[r²SCAN+rVV10] Rb2SeCl6 [Fm-3m]: average second-order on-site IFC of Rb atoms = 23 N/m, average second-order on-site IFC of Se atoms = 212 N/m, average second-order on-site IFC of Cl atoms = 59 N/m
[DFT-PBEsol] AuMnO2 [C2/m] (remark: not the ground state): computed bandgap energy = 0.00 eV
[DFT-HSE06] amorphous HfO2, Cr on Hf's site, mean over sites (remark: this method missed its lab check; a learned potential made the glass; only 1 of 6 sites gave a value): vertical (Franck–Condon) +1 → +2 transition level above the VBM = -0.25 eV, +1 → +2 charge transition level below the conduction band bottom, atoms fixed in the relaxed structure of charge state +1 = 5.80 eV
[DFT-HSE06] a-SrTiO3, point defect F_O (remark: this method failed its lab check; a learned potential made the glass): std. dev. of the +1/0 charge transition level (above VBM, over sites) = 0.18 eV
[DFT-PBEsol] Sc4AuAg2Cd [R-3m] (remark: without LO-TO splitting): ω_max(Γ) = 212 cm^-1
[DFT-PBEsol] Ca2BiTlS5 [Cmc2_1], at 6 GPa (remark: doubtful): hole effective mass m_h* harmonically averaged over directions = 0.650 m_0
[DFT-r2SCAN] (01-18) Li2Cd2O3 surface [R-3m]: surface energy σ = 0.81 J/m2
[DFT-r2SCAN] Co2PtPdSi2 [P4mm], +1.5% uniaxial strain along [110]: average DOS within approximately ±0.2 eV of the Fermi level = 0.680 states/eV per atom, energy relative to the unstrained structure = 1.895 meV atom⁻¹, σ_uniaxial (tensile > 0) = 3.364 GPa
[DFT-PBEsol] La4Ga2Pb3Ge3 [C2]: lowest zone-centre optic mode frequency (negative when imaginary) = -36.51 cm^-1
[r²SCAN+U] CuZn2F6 [Pnnm]: computed bandgap energy = 2.83 eV
[DFT-r2SCAN] Ti2Pd2InGa [P-6m2] (remark: metallic, and in good metals electrons carry most of the heat): electronic thermal conductivity from the Wiedemann–Franz law at 300 K = 16 W/m-K, K/G = 2.81, compressional wave velocity = 4.94 km s⁻¹, transverse sound velocity = 2.43 km s⁻¹, mean sound speed = 2.72 km s⁻¹, θ_Debye = 320 K, minimum lattice thermal conductivity = 0.85 W/m-K
[r²SCAN+rVV10 and r²SCAN] MgZnTe2 [Cm]: largest squared electromechanical coupling factor for thickness-shear vibration = 0.5 %, maximum e_31,f of a clamped film = 0.13 C/m2, highest figure of merit for piezoelectric energy harvesting = 0.2 GPa